Compound	Space group	Case	Method	Remark	Result
HNi₂	#164	-	r2SCAN	-	interband imaginary permittivity ε″ at 0.5 eV 97; interband imaginary permittivity ε″ at 0.75 eV 59; interband imaginary permittivity ε″ at 1 eV 37; interband imaginary permittivity ε″ at 1.25 eV 28; interband imaginary permittivity ε″ at 1.5 eV 22; interband imaginary permittivity ε″ at 2 eV 19
ordered AgAlTe₀.₅S₁.₅	#5	point defect Ni_Al	HSE06	-	donor level (+1/0) above E_v 0.01 eV; donor level (+1/0) below E_c 2.59 eV; acceptor level (0/-1) above E_v 0.51 eV; acceptor level (0/-1) below E_c 2.09 eV
Ba₂Pd₆PtSb	#12	-	r2SCAN	-	partial DOS of Ba 5d states at E_F per eV and Ba atom 0.19; partial DOS of Pd 4d states at E_F per eV and Pd atom 0.27; partial DOS of Pt 5d states at E_F per eV and Pt atom 0.36; partial DOS of Sb 5s states at E_F per eV and Sb atom 0.036; partial DOS of Sb 5p states at E_F per eV and Sb atom 0.66
χ-Co₃W	-	-	PBEsol+DMFT	-	highest long-lived on-site d-electron moment in the paramagnetic (PM) phase 0.236 Bohr magnetons; maximum short-time (τ = 0) d-shell moment 1.462 Bohr magnetons; quasiparticle mass enhancement 1.519
Nb₀.₇₅Ni₂.₂₅P	#82	substitutionally disordered alloy	r2SCAN	The cell didn't keep the structure that is given, since its atoms moved up to 1.5 Å from their sites and it was strained by 15%, so its values are those of a distorted form	ΔE_f -0.5 eV/atom
Cs2LaNpSe4	P-3m1	-	r2SCAN+rVV10 shifted to the HSE06 gap	-	ordinary-ray index of refraction at a wavelength of 589 nm 2.69; index of refraction for c-polarized light (589 nm) 2.29
Ca3MnO4	C2/m	-	r2SCAN+U	-	T_N 3.4 K; T_MF 11 K; Curie–Weiss θ -14 K; magnon bandwidth W 1.1 meV; maximum spin wave speed c_max 0.56 km s⁻¹
La4NS3	Cmmm	-	r2SCAN	-	λ_dip (reflectance) 540 nm; reflectivity at the dip 7 %
Sc2AlVO6	R3	-	r2SCAN+U	-	elastic modulus c11 351 GPa; elastic modulus c12 191 GPa; elastic modulus c13 122 GPa; elastic modulus c33 276 GPa; elastic modulus c44 17.3 GPa; elastic modulus c14 21.4 GPa
Bi₂O₉PbTa₂	#63	-	r2SCAN	-	E above hull 12 meV per atom; cohesive energy 5.75 eV/atom; mass density 9.74 g cm⁻³; SOC-corrected formation energy -2.161 eV/atom
Ba2EuAlO5	P21	-	r2SCAN	-	E above hull 0.0 meV per atom; cohesive energy 5.80 eV/atom; mass density 6.03 g cm⁻³
ZrS₂ (0001) deposited on B₆As (0001)	-	-	r2SCAN+rVV10 with HSE06 band edges	-	valence-band edge of ZrS₂ above that of B₆As 1.73 eV; conduction-band edge of ZrS₂ above that of B₆As 0.0118 eV